{"compound": "Sb2Te2Se", "space_group": "P-3m1", "system": "temperature: 300", "method": "Boltzmann equation in r²SCAN+rVV10", "direction-averaged lattice contribution to the thermal conductivity at 300 K from Boltzmann transport theory at the r2SCAN level [W/m·K]": 2.03, "lowest directional κL at 300 K (r2SCAN, phonon BTE) [W/m·K]": 0.63, "lattice thermal conductivity anisotropy κ_max/κ_min at 300 K (dispersion-corrected r2SCAN)": 4.3, "mean phonon Γ/ω (r2SCAN+vdW, 300 K) [%]": 3.4, "ratio of coherence conductivity κc to total lattice thermal conductivity κL at 300 K (BTE with the r2SCAN functional) [%]": 7.24}
{"compound": "Mn3Pd7", "space_group": "Cmmm", "system": "(001) surface", "method": "r²SCAN+rVV10", "surface energy [J/m2]": 2.1}
{"compound": "CoIn3", "space_group": "P42/mnm", "method": "r²SCAN", "F_vib(50 K) [meV/atom]": 22, "F_vib(100 K) [meV/atom]": 16, "F_vib(200 K) [meV/atom]": -9, "F_vib(298 K) [meV/atom]": -46, "F_vib(600 K) [meV/atom]": -204, "F_vib(1000 K) [meV/atom]": -473}
{"compound": "Hf4FeSi", "space_group": "P4/mcc", "method": "r²SCAN", "V/N [Å³ per atom]": 18}
{"compound": "strontium niobium germanide SrNbGe₃", "space_group": "No. 194", "method": "r²SCAN", "real part of the relative permittivity at 633 nm": 5.4, "imaginary dielectric function ε2(633 nm)": 21}
{"compound": "MnBaTeO₆", "space_group": "No. 149", "method": "Boltzmann equation in the hybrid HSE06", "remark": "without scattering by spins", "lattice thermal conductivity anisotropy κ_max/κ_min at 300 K (HSE06)": 2.28, "HSE06 lattice thermal conductivity along the least conductive direction at 300 K [W/m·K]": 4.40, "average κL at 300 K (HSE06, BTE) [W/m·K]": 8.16}
{"compound": "Rh-Zn-Al compound Rh₆ZnAl₅", "space_group": "No. 65", "method": "r²SCAN", "interband imaginary permittivity ε″ at 0.5 eV": 13, "interband imaginary permittivity ε″ at 0.75 eV": 15, "interband imaginary permittivity ε″ at 1 eV": 21, "interband imaginary permittivity ε″ at 1.25 eV": 23, "interband imaginary permittivity ε″ at 1.5 eV": 21, "interband imaginary permittivity ε″ at 2 eV": 16}
{"compound": "La4YSn3", "space_group": "I4/mcm", "method": "r²SCAN", "partial DOS of La 5d states at EF per eV and La atom": 1.18, "partial DOS of La 4f states at EF per eV and La atom": 0.083, "partial DOS of Y 4d states at EF per eV and Y atom": 0.69, "partial DOS of Sn 5s states at EF per eV and Sn atom": 0.016, "partial DOS of Sn 5p states at EF per eV and Sn atom": 0.15}
{"compound": "Ta-W-Ni compound Ta₂W₃Ni", "space_group": "No. 5", "system": "at 8 GPa", "method": "HSE12s", "calculated E_gap [eV]": 0.0}
{"compound": "Sr-Pd-Ga compound SrPd₄Ga₆", "space_group": "No. 187", "method": "r²SCAN", "number of electrons in occupied 4d states per Pd atom": 9.3, "band center ε_4d − EF of occupied Pd states [eV]": -3.55, "number of electrons in occupied 4s states per Ga atom": 1.2, "band center ε_4s − EF of occupied Ga states [eV]": -6.30, "number of electrons in occupied 4p states per Ga atom": 2.1, "band center ε_4p − EF of occupied Ga states [eV]": -3.52}
{"compound": "bismuth magnesium vanadium oxide BiMgVO₅", "space_group": "No. 14", "system": "point defect Va_Bi", "method": "HSE06", "remark": "further charges may be stable", "charge-state transition level (−/3−) referenced to the VBM [eV]": 1.78, "charge-state transition level (−/3−) under the CBM [eV]": 2.62}
{"compound": "calcium scandium telluride Ca₃ScTe₄", "space_group": "No. 65", "method": "r²SCAN+rVV10", "density of states at the Fermi level [per eV per atom]": 0.35}
{"compound": "La-Zr-Ru-Sn compound LaZr₄Ru₃Sn", "space_group": "No. 129", "method": "PBEsol", "density [g cm⁻³]": 8.18, "signed distance to the hull of all other phases (positive above) [meV/atom]": 36, "DOS at the Fermi level [per eV per atom]": 0.77}
{"compound": "Ti3Pd2Al2", "space_group": "R-3m", "method": "r²SCAN", "interband imaginary permittivity ε″ at 3 eV": 15, "interband imaginary permittivity ε″ at 5 eV": 8.2}
{"compound": "strontium tin oxide Sr₄SnO₆", "space_group": "No. 167", "method": "r²SCAN", "mean Sr on-site force constant [N/m]": 124, "mean Sn on-site force constant [N/m]": 418, "mean O on-site force constant [N/m]": 135}
{"compound": "lead thorium hafnium oxide Pb₅ThHf₄O₁₅", "space_group": "No. 161", "method": "HSE06", "calculated E_gap [eV]": 3.9}